Calculated properties

Q: What does r2SCAN+rVV10 give for Li3USn2Te6 (No. 12)?
A: The electrons per atom (filled shells, U 6d) is 2.6, the electrons per atom (filled shells, U 5f) is 2.9, the band centre from the valence band top (filled shells, U 5f) is -1.19 eV, the electrons per atom (filled shells, Sn 5s) is 1.9, the band centre from the valence band top (filled shells, Sn 5s) is -5.78 eV and the electrons per atom (filled shells, Sn 5p) is 1.9.

Task: estimate the DFT-HSE06 result for the (1 0 1) face of cristobalite-type GeO2 (No. 92) (4.1 Å thick).
Answer: surface energy 0.4 J/m²

Q: What does r2SCAN+rVV10 give for Cs2PaBr2Cl4 (No. 12)?
A: The other spins edge below the valence band top is 2.75 eV and the other spins edge above the conduction band bottom is 0.43 eV.

Q: What does PET-OMAD-S (machine-learned potential) give for CuTi2Sb3 (No. 115) (in the CuTa2Sb3 lattice)?
A: The shear modulus (Hill average) is 41.09 GPa, the Young's modulus (Hill average) is 107.7 GPa, the elastic constant C11 is 126.1 GPa, the elastic constant C12 is 93.63 GPa, the elastic constant C13 is 69.11 GPa and the elastic constant C33 is 137.1 GPa.

Task: estimate the r2SCAN+D3(BJ)-ATM result for a Ge-on-As substitution (Ge_As) in AsSBr (No. 11) (substituted fraction x = 1/8) (remark: doubtful: a missing or small moment may come from starting with too little spin, or none).
Answer: substitution energy 0.1 eV

Q: What does r2SCAN+rVV10 give for C5H7NO5S (No. 14)?
A: The nearest neighbours (C–H) is 1.08 Å, the nearest neighbours (C–O) is 1.20 Å, the nearest neighbours (O–N) is 1.38 Å and the nearest neighbours (O–S) is 1.43 Å.

Q: What does r2SCAN+rVV10 give for Te and Zr on each other's sites in Zr2Te3 (R-3) (charge: 0)?
A: The energy to exchange two nearby atoms is 6.35 eV.

Task: estimate the r2SCAN+rVV10 result for Na2BaCeSe4 (No. 10).
Answer: mean Bader charge (Na) 0.86 e, mean Bader charge (Ba) 1.40 e, mean Bader charge (Ce) 1.87 e and mean Bader charge (Se) -1.25 e

Task: estimate the r2SCAN+U result for Tl2PuBr6 (P21/c).
Answer: electrons per atom (filled shells, Br 4p) 5.2 and band centre from the valence band top (filled shells, Br 4p) -1.39 eV

Task: estimate the HSE06+SOC result for electrons in MgPt(BO3)2 (No. 148).
Answer: highest power factor over relaxation time (300 K) 29 ×10¹⁰ W/(m K² s), highest power factor over relaxation time (600 K) 32 ×10¹⁰ W/(m K² s) and highest power factor over relaxation time (900 K) 29 ×10¹⁰ W/(m K² s)

Task: estimate the r2SCAN+rVV10 result for the (010) surface of TiNb2 (P21/m).
Answer: surface energy 2.4 J/m²

Q: What does DFT-PBEsol give for KNaHfF6 (P312)?
A: The mean electron effective mass is 0.62 electron masses.

Task: estimate the PBE0 result for the Ca-Zn pair (Ca_Al–Zn_Al) in w-AlN.
Answer: transition level above valence band (+1/0) 0.78 eV, transition level above valence band (0/-1) 1.28 eV and transition level above valence band (-1/-2) 2.35 eV

Q: What does HLE17 give for TlMgBiBr6 (No. 149)?
A: The calculated band gap is 3.8 eV.

Task: estimate the r2SCAN+U shifted to the HSE06 gap result for CrVO4-type TiPO4.
Answer: refractive index at long wavelengths 1.81, electronic permittivity 3.29, refractive index at 589 nm 1.85, birefringence at long wavelengths 0.123, birefringence at 589 nm 0.136 and Abbe number 35

Q: What does DFT-r2SCAN give for ZrTi2NiIr2Al3 (Amm2)?
A: The states at Fermi level with spin-orbit coupling is 0.19 per eV per atom and the cohesive energy with spin-orbit coupling is 5.62 eV/atom.

Q: What does a dielectric-dependent hybrid+SOC give for a K0.5Ag0.5NbO3/KTaO3 heterostructure on K0.5Ag0.5NbO3(001) (remark: this method failed a lab check: barrier for electrons)?
A: The electron barrier from the first layer into the second is 0.595 eV.

Q: What does DFT-r2SCAN give for Rb4Au3Cd (No. 25)?
A: The formation energy is -0.3 eV per atom.

Q: What does DFT-HSE06 give for Rb4FeSbCl12 (No. 123)?
A: The calculated band gap with spin-orbit coupling is 1.79 eV.

Q: What does GW (G0W0@r2SCAN) give for CaZn2PBr3 (No. 6)?
A: The calculated smallest direct gap is 3.381 eV.

Task: estimate the DFT-r2SCAN result for Ba2WO3F4 (No. 9).
Answer: powder d 1.27 pm/V, largest d with pump and harmonic polarised alike 2.15 pm/V and Miller ratio 0.161 pm/V

Q: What does DFT-r2SCAN give for SrAl2Sn2 (No. 139)?
A: The wavelength (dip in reflectance) is 740 nm and the reflectance (dip in reflectance) is 49 %.

Task: estimate the DFT-PBEsol result for CdHgZnS3 (No. 25) (remark: doubtful).
Answer: static dielectric constant 13

Q: What does DFT-r2SCAN give for TiCu (No. 51)?
A: The lowest optical phonon at the zone centre (negative if imaginary) is 108.7 cm⁻¹.